DFT results

Formula; Symmetry; Method; Result
Hf3Ti2Ga3 intermetallic; P6_3/mcm; BLYP; total spin moment 0.62 μB/formula unit
MnFe6In4AlO18; Amm2; r²SCAN+U+rVV10; net magnetic moment 6.0 μB/formula unit
cesium thorium arsenide (CsTh3As4); R-3m; r²SCAN; total spin moment 0.00 μB per formula unit
Ca2Ni intermetallic; C2/m; r²SCAN+rVV10; magnetic moment 0.2 μB per formula unit
GeRu2O6; P2/c; r²SCAN; magnetic moment per formula unit 0.00 μB
gadolinium hafnium oxide (Gd3HfO); P-4m2; HSE; total spin moment 0.00 μB/formula unit
Cs2GeSi; C2; r²SCAN; total magnetization 0.00 μB per formula unit
Ti3Co5 intermetallic; Im-3m; GGA-PBEsol; net magnetic moment 2.34 μB per formula unit